Computed values

| Crystal | Space group | Case | Functional | Calculated bandgap [eV] |
|---|---|---|---|---|
| P3RbZn4 | P4/mmm | - | TASK | 0.84 |
| Al4InN7Sc2 | R3m | on the lattice of InGa2Al4N7 | rSCAN | 2.22 |
| N3PTi | C2/c | - | HSE06 hybrid DFT | 1.66 |
| C17H11FN4O3S2 | P-1 | - | r2SCAN+rVV10 | 1.90 |
| CoFeScSi2 | I-4m2 | - | HSE06 hybrid DFT | 0.00 |
| Mg5Y3 | I4/mmm | - | vdW-DF2 | 0.00 |
| CdPuSe4Tl2 | P2/m | - | HSE06 hybrid DFT | 0.38 |
| La3Na4ScTe8 | R-3m | - | r2SCAN+rVV10 | 1.50 |
| MgZn2N2 | P-3m1 | - | an optimally tuned hybrid with spin-orbit coupling | 1.38 |
| Ti3N | R-3c | - | HSE06 hybrid DFT | 0.00 |
| Cu2Zn0.25Fe0.75SiS4 | Pmn21 | random mixed crystal | HSE06 hybrid DFT | 2.46 |
| CdCl6PbSn | P42nm | - | r2SCAN+rVV10 | 2.98 |